Simulation summary

Task: estimate the r2SCAN+rVV10 with HSE06 band edges result for cubic Ag2O (110) grown on cubic K2PdCl6 (110).
Answer: valence offset (film less substrate) 1.09 eV and conduction offset (film less substrate) -0.02 eV

Q: What does r2SCAN and HSE06 give for alpha-Li2MnSnS4 (remark: signs depend on the cell's orientation)?
A: The piezoelectric strain coefficient (d15) is 9.4 pC/N, the piezoelectric strain coefficient (d24) is 7.5 pC/N, the piezoelectric strain coefficient (d31) is 3.4 pC/N, the piezoelectric strain coefficient (d32) is 4.4 pC/N and the piezoelectric strain coefficient (d33) is -7.2 pC/N.

Q: What does r2SCAN meta-GGA give for vanadium at the Mg position (4-fold site) in Mg3Nb6O11 (P-3m1, trigonal) (substituted fraction x = 1/6)?
A: The lattice constant a is 6.046 Å, the lattice constant c is 7.465 Å, the mean distance from the doped site to its 4 nearest neighbours is 1.934 Å and the change in volume per atom is -0.115 %.

Task: estimate the r2SCAN+rVV10 result for C–H glass (65 at.% C and 35 at.% H, 1.858 g/cc) (remark: a learned potential made the glass; this method failed its lab check; its conductivities tend to be low).
Answer: Allen-Feldman thermal conductivity at 300 K 1.05 W/(m K) and thermal diffusivity at 300 K 0.596 mm²/s